{"formula": "GaHfScZn", "sg": "F-43m", "xc": "r2SCAN meta-GGA", "interband ε2 (0.5 eV)": 31, "interband ε2 (0.75 eV)": 29, "interband ε2 (1 eV)": 35, "interband ε2 (1.25 eV)": 35, "interband ε2 (1.5 eV)": 33, "interband ε2 (2 eV)": 23}